DFT results

Within r²SCAN, nickel (Ni) is found to have a unit cell volume (4 atoms) of 42.14 Å³. Within GGA-PBEsol, MnPd5 (space group Amm2) is found to have a unit cell volume (Z = 2) of 173.3 Å³. Within SG4, CdY4Zn2Al (space group R-3m) is found to have a volume of the conventional unit cell (hexagonal axes, 24 atoms) of 554.7 Å³. Li2GeSSe2 (space group Cmc21) was studied in PBEsol+D3, where its unit cell volume (Z = 4) equals 523.4 Å³ and its volume per atom equals 21.81 Å³. SrBi2Cr2O7 (space group C2) was studied in PBE+U, where its cell volume equals 373.0 Å³ and its number of atoms in the cell equals 24. Within r²SCAN, Y₃HfPt₄PbBi₃ (space group P4̄3m) is found to have a cell volume V (Z = 1) of 293.0 Å³. Within MACE-MPA-0 (machine-learned potential), Ba2Au3P3 (space group Immm) is found to have a unit-cell volume (32 atoms) of 747.2 Å³. Cd4ZnS3Se2 (space group Cm) was studied in GGA-PBEsol, where its cell volume V equals 494.7 Å³ and its number of atoms in the cell equals 20. TiNbMo₃Al (space group Amm2) was studied in HSE, where its cell volume V equals 188.2 Å³ and its number of formula units Z equals 2. B₄AsP₃ (space group P4̄3m) was studied in GGA-PBEsol, where its unit cell volume equals 96.36 Å³ and its number of formula units Z equals 1. Si₅GeC₂Sn₂ (space group Cm) was studied in MACE-MPA-0 (machine-learned potential), where its unit cell volume (20 atoms) equals 375.8 Å³. TiHfN₂ (space group R3̄m) was studied in r²SCAN, where its unit cell volume (hexagonal axes) equals 127.1 Å³ and its number of formula units Z equals 3. Within r²SCAN, NiAgCu₂In₂ (space group P3m1) is found to have a unit cell volume of 92.02 Å³ and a number of formula units Z of 1. Cd₂HgSeTe₂ (space group Imm2) was studied in r²SCAN, where its cell volume V (Z = 2) equals 398.2 Å³ and its volume per atom equals 33.19 Å³. Within DFT-LDA, Pd₄Pt₂Ge₃ (space group Amm2) is found to have a conventional cell volume (Z = 2) of 264.1 Å³. Within r²SCAN+D3(BJ)-ATM, Mg₄Te₂I₃Br (space group Cm) is found to have a unit cell volume of 606.7 Å³, a number of formula units Z of 2 and a volume per atom of 30.33 Å³.